Calculated properties

When Mg2TaN3 (C2/m) is calculated with r2SCAN+SOC, the number density of carriers of each sign without doping at 900 K is 7.1e+15 per cm³. We ran HSE06+SOC on Au$_{2}$TeS (#8) and found that its number density of carriers of each sign without doping at 300 K is 2.4e+19 per cm³, its number density of carriers of each sign without doping at 600 K is 4.8e+19 per cm³ and its number density of carriers of each sign without doping at 900 K is 8.4e+19 per cm³.